Simulation summary

formula; space group; functional; field gradient Vzz (Ba) [×10²¹ V/m²]; field gradient's asymmetry (Ba); quadrupole coupling size (Ba) [MHz]; highest NQR line (Ba) [MHz]; field gradient Vzz (Ni) [×10²¹ V/m²]; field gradient's asymmetry (Ni)
rhombohedral Ba1 Ni1 Sn2; R-3m; DFT (r2SCAN); -0.17; 0.00; 0.975; 0.488; -1.68; 0.00